Q: What does r2SCAN give for TlSr2NdCu2O7 (space group Pmm2)?
A: The magnitude of the Cu spin magnetic moment with spin-orbit coupling, excluding 4f moments is 0.49 μ_B.